Calculated properties

We ran r2SCAN on Al6IrCo5 in Cmmm, no. 65 and found that its volume is 11.8 Å³/atom. When Sn3S3Se2Te in R3, no. 146 is calculated with LDA, the volume is 24.1 Å³/atom. When O in Cmcm, no. 63 (at 3 GPa) is calculated with rVV10, the volume is 10.4 Å³/atom. We ran r2SCAN on TiZr3Sc3N8 in R-3m, no. 166 and found that its volume is 12.0 Å³/atom. We ran r2SCAN+rVV10 on SnPaLiS4 in Imma, no. 74 and found that its volume is 25.9 Å³/atom. When Al3GaCo4 in Pmmm, no. 47 is calculated with HSE06, the volume is 11.2 Å³/atom. We ran PBEsol on Cd3STe2 in Imm2 and found that its volume is 30.9 Å³/atom. We ran HSE06 on MgBaAsCl in P4/nmm, no. 129 and found that its volume is 27.7 Å³/atom.